Computed values

Cu$_2$BaF$_8$ (C2, monoclinic) by DFT (r2SCAN) -> constant-volume heat capacity at 50 K 65 J/(mol K), constant-volume heat capacity at 100 K 128 J/(mol K), constant-volume heat capacity at 200 K 196 J/(mol K), constant-volume heat capacity at 298 K 229 J/(mol K), constant-volume heat capacity at 600 K 261 J/(mol K), constant-volume heat capacity at 1000 K 270 J/(mol K)
IrCa$_3$SrO$_6$ (C2, monoclinic) by DFT (r2SCAN) -> constant-volume heat capacity at 50 K 33 J/(mol K), constant-volume heat capacity at 100 K 101 J/(mol K), constant-volume heat capacity at 200 K 188 J/(mol K), constant-volume heat capacity at 298 K 227 J/(mol K), constant-volume heat capacity at 600 K 261 J/(mol K), constant-volume heat capacity at 1000 K 270 J/(mol K)
BaO$_3$ (Aea2, orthorhombic) by DFT (r2SCAN) -> constant-volume heat capacity at 50 K 24.0 J/(mol K), constant-volume heat capacity at 100 K 48.0 J/(mol K), constant-volume heat capacity at 200 K 70.0 J/(mol K), constant-volume heat capacity at 298 K 80.4 J/(mol K), constant-volume heat capacity at 600 K 93.2 J/(mol K), constant-volume heat capacity at 1000 K 97.2 J/(mol K)
scheelite-type potassium pertechnetate (KTcO4) by DFT (r2SCAN) -> constant-volume heat capacity at 50 K 37.8 J/(mol K), constant-volume heat capacity at 100 K 68.4 J/(mol K), constant-volume heat capacity at 200 K 98.4 J/(mol K), constant-volume heat capacity at 298 K 114.0 J/(mol K), constant-volume heat capacity at 600 K 136.2 J/(mol K), constant-volume heat capacity at 1000 K 144.0 J/(mol K) [expt.: heat capacity = 123.3 J/(mol K) (298 K)]
CoCaP$_2$O$_7$ (P-1, triclinic) by r2SCAN+U -> constant-volume heat capacity at 50 K 25 J/(mol K), constant-volume heat capacity at 100 K 76 J/(mol K), constant-volume heat capacity at 200 K 142 J/(mol K), constant-volume heat capacity at 298 K 182 J/(mol K), constant-volume heat capacity at 600 K 238 J/(mol K), constant-volume heat capacity at 1000 K 260 J/(mol K)
KHo2CuSe4 (Cmcm) by r2SCAN+rVV10 -> constant-volume heat capacity at 50 K 80.8 J/(mol K), constant-volume heat capacity at 100 K 148.8 J/(mol K), constant-volume heat capacity at 200 K 184.0 J/(mol K), constant-volume heat capacity at 298 K 192.8 J/(mol K), constant-volume heat capacity at 600 K 197.6 J/(mol K), constant-volume heat capacity at 1000 K 199.2 J/(mol K)
platinum pyrophosphate (PtP2O7) (P2$_1$/c, monoclinic) by DFT (r2SCAN) -> constant-volume heat capacity at 50 K 20 J/(mol K), constant-volume heat capacity at 100 K 56 J/(mol K), constant-volume heat capacity at 200 K 115 J/(mol K), constant-volume heat capacity at 298 K 154 J/(mol K), constant-volume heat capacity at 600 K 212 J/(mol K), constant-volume heat capacity at 1000 K 234 J/(mol K)
Ba$_2$VB$_2$O$_6$ (C2/m, monoclinic) by r2SCAN+U -> constant-volume heat capacity at 50 K 40 J/(mol K), constant-volume heat capacity at 100 K 95 J/(mol K), constant-volume heat capacity at 200 K 157 J/(mol K), constant-volume heat capacity at 298 K 190 J/(mol K), constant-volume heat capacity at 600 K 240 J/(mol K), constant-volume heat capacity at 1000 K 260 J/(mol K)
UBa$_2$Li$_2$S$_5$ (C2/m, monoclinic) by DFT (r2SCAN) -> constant-volume heat capacity at 50 K 67 J/(mol K), constant-volume heat capacity at 100 K 140 J/(mol K), constant-volume heat capacity at 200 K 206 J/(mol K), constant-volume heat capacity at 298 K 227 J/(mol K), constant-volume heat capacity at 600 K 244 J/(mol K), constant-volume heat capacity at 1000 K 247 J/(mol K)
germanium (Ge) (P4$_3$2$_1$2, tetragonal) by DFT (r2SCAN) -> constant-volume heat capacity at 50 K 7.0 J/(mol K), constant-volume heat capacity at 100 K 15.1 J/(mol K), constant-volume heat capacity at 200 K 21.5 J/(mol K), constant-volume heat capacity at 298 K 23.3 J/(mol K), constant-volume heat capacity at 600 K 24.5 J/(mol K), constant-volume heat capacity at 1000 K 24.8 J/(mol K) [expt.: Ge (diamond, Fd-3m): heat capacity = 22.5 J/(mol K) (273 to 373 K)]
ZrSe (Pnma, orthorhombic) by DFT (r2SCAN) -> constant-volume heat capacity at 50 K 11.8 J/(mol K), constant-volume heat capacity at 100 K 31.4 J/(mol K), constant-volume heat capacity at 200 K 44.0 J/(mol K), constant-volume heat capacity at 298 K 47.2 J/(mol K), constant-volume heat capacity at 600 K 49.2 J/(mol K), constant-volume heat capacity at 1000 K 49.6 J/(mol K)
K$_4$P$_2$S$_6$·4H$_2$O (P2$_1$/c, monoclinic) by DFT (r2SCAN) -> constant-volume heat capacity at 50 K 122 J/(mol K), constant-volume heat capacity at 100 K 240 J/(mol K), constant-volume heat capacity at 200 K 353 J/(mol K), constant-volume heat capacity at 298 K 413 J/(mol K), constant-volume heat capacity at 600 K 482 J/(mol K), constant-volume heat capacity at 1000 K 521 J/(mol K)
ε-bismuth oxide (Bi2O3) by DFT (r2SCAN) -> constant-volume heat capacity at 50 K 33.0 J/(mol K), constant-volume heat capacity at 100 K 58.5 J/(mol K), constant-volume heat capacity at 200 K 88.5 J/(mol K), constant-volume heat capacity at 298 K 104.0 J/(mol K), constant-volume heat capacity at 600 K 118.5 J/(mol K), constant-volume heat capacity at 1000 K 122.5 J/(mol K) [expt.: Bi2O3 (monoclinic, P21/c): heat capacity = 113.5 J/(mol K) (298 K)]
ScSeS (P-1, triclinic) by DFT (r2SCAN) -> constant-volume heat capacity at 50 K 18.9 J/(mol K), constant-volume heat capacity at 100 K 42.9 J/(mol K), constant-volume heat capacity at 200 K 63.0 J/(mol K), constant-volume heat capacity at 298 K 69.0 J/(mol K), constant-volume heat capacity at 600 K 73.2 J/(mol K), constant-volume heat capacity at 1000 K 74.4 J/(mol K)
AcHICl (R3m, rhombohedral) by r2SCAN+rVV10 -> constant-volume heat capacity at 50 K 37.2 J/(mol K), constant-volume heat capacity at 100 K 59.6 J/(mol K), constant-volume heat capacity at 200 K 72.4 J/(mol K), constant-volume heat capacity at 298 K 79.2 J/(mol K), constant-volume heat capacity at 600 K 91.2 J/(mol K), constant-volume heat capacity at 1000 K 96.4 J/(mol K)
CrBeDy$_3$S$_7$ (P6$_3$, hexagonal) by DFT (r2SCAN) -> constant-volume heat capacity at 50 K 62 J/(mol K), constant-volume heat capacity at 100 K 146 J/(mol K), constant-volume heat capacity at 200 K 234 J/(mol K), constant-volume heat capacity at 298 K 265 J/(mol K), constant-volume heat capacity at 600 K 290 J/(mol K), constant-volume heat capacity at 1000 K 296 J/(mol K)
VSnS$_3$ (Pnma, orthorhombic) by r2SCAN+rVV10 -> constant-volume heat capacity at 50 K 31.5 J/(mol K), constant-volume heat capacity at 100 K 68.5 J/(mol K), constant-volume heat capacity at 200 K 103.5 J/(mol K), constant-volume heat capacity at 298 K 114.5 J/(mol K), constant-volume heat capacity at 600 K 122.0 J/(mol K), constant-volume heat capacity at 1000 K 123.5 J/(mol K)
ScYSi$_2$O$_7$ (C2, monoclinic) by DFT (r2SCAN) -> constant-volume heat capacity at 50 K 20 J/(mol K), constant-volume heat capacity at 100 K 66 J/(mol K), constant-volume heat capacity at 200 K 140 J/(mol K), constant-volume heat capacity at 298 K 184 J/(mol K), constant-volume heat capacity at 600 K 241 J/(mol K), constant-volume heat capacity at 1000 K 261 J/(mol K)
Cu$_3$CsO$_2$ (P-3m1, trigonal) by DFT (r2SCAN) -> constant-volume heat capacity at 50 K 53.4 J/(mol K), constant-volume heat capacity at 100 K 81.6 J/(mol K), constant-volume heat capacity at 200 K 110.4 J/(mol K), constant-volume heat capacity at 298 K 126.6 J/(mol K), constant-volume heat capacity at 600 K 142.8 J/(mol K), constant-volume heat capacity at 1000 K 147.0 J/(mol K)
Ag2CuPS4 (I-4) by DFT (r2SCAN) -> constant-volume heat capacity at 50 K 65.6 J/(mol K), constant-volume heat capacity at 100 K 112.0 J/(mol K), constant-volume heat capacity at 200 K 160.0 J/(mol K), constant-volume heat capacity at 298 K 178.4 J/(mol K), constant-volume heat capacity at 600 K 193.6 J/(mol K), constant-volume heat capacity at 1000 K 197.6 J/(mol K)
Hg$_2$AgBSe$_4$ (I-4, tetragonal) by r2SCAN+rVV10 -> constant-volume heat capacity at 50 K 85.6 J/(mol K), constant-volume heat capacity at 100 K 135.2 J/(mol K), constant-volume heat capacity at 200 K 170.4 J/(mol K), constant-volume heat capacity at 298 K 184.0 J/(mol K), constant-volume heat capacity at 600 K 195.2 J/(mol K), constant-volume heat capacity at 1000 K 197.6 J/(mol K)
Pd$_3$SrO$_6$ (Cmmm, orthorhombic) by DFT (r2SCAN) -> constant-volume heat capacity at 50 K 24 J/(mol K), constant-volume heat capacity at 100 K 70 J/(mol K), constant-volume heat capacity at 200 K 146 J/(mol K), constant-volume heat capacity at 298 K 189 J/(mol K), constant-volume heat capacity at 600 K 231 J/(mol K), constant-volume heat capacity at 1000 K 243 J/(mol K)
SnGe$_4$O$_9$ (C2, monoclinic) by DFT (r2SCAN) -> constant-volume heat capacity at 50 K 45 J/(mol K), constant-volume heat capacity at 100 K 109 J/(mol K), constant-volume heat capacity at 200 K 200 J/(mol K), constant-volume heat capacity at 298 K 253 J/(mol K), constant-volume heat capacity at 600 K 316 J/(mol K), constant-volume heat capacity at 1000 K 336 J/(mol K)
PtCu$_2$Er$_2$Ba$_3$O$_{10}$ (C2/m, monoclinic) by DFT (r2SCAN) -> constant-volume heat capacity at 50 K 83 J/(mol K), constant-volume heat capacity at 100 K 189 J/(mol K), constant-volume heat capacity at 200 K 313 J/(mol K), constant-volume heat capacity at 298 K 373 J/(mol K), constant-volume heat capacity at 600 K 427 J/(mol K), constant-volume heat capacity at 1000 K 441 J/(mol K)